Cs2LiMnBr5 (Cmc2_1, orthorhombic); r2SCAN+U+rVV10; largest spin moment within a sphere 4.52 μB; best other order less best altermagnet -1.5 meV per magnetic atom
Nb2Fe3Al (P6_3/mmc, hexagonal); DFT-r2SCAN; largest spin moment within a sphere 2.29 μB; best other order less best altermagnet -262 meV per magnetic atom
SrCoO3 (C222_1, orthorhombic); r2SCAN+U; largest spin moment within a sphere 0.96 μB; mean spin splitting in the top 1 eV of filled states 0.014 eV; mean spin splitting in the bottom 1 eV of empty states 0.022 eV; best other order less best altermagnet 2.9 meV per magnetic atom [expt.: SrCoO3 (cubic perovskite, Pm-3m): ordered moment = 2.5 μB (single crystal, for Co, high-pressure synthesis)]
Mg2CoO4 (Fd-3m, cubic); r2SCAN+U; largest spin moment within a sphere 3.06 μB